Calculated properties

Q: What does r²SCAN+rVV10 give for stannous sulfide (space group P21/m)?
A: The conventional cell volume (4 atoms) is 96.91 Å³.